formula & symmetry & case & method & atomic volume [Å3/atom] \\
\hline
MnNb$_2$Ti$_4$ & C2/m & - & r2SCAN & 16.4 \\
NbTi2Si2C5 & P3m1 & - & WC & 12.2 \\
Ca$_3$CdZn$_3$ & Imm2 & - & PET-OMAD-S (machine-learned potential) & 24.3 \\
CrPt$_4$V & Pmmm & +1.5% uniaxial strain along [010] & SevenNet-l3i5 (machine-learned potential) & 14.6 \\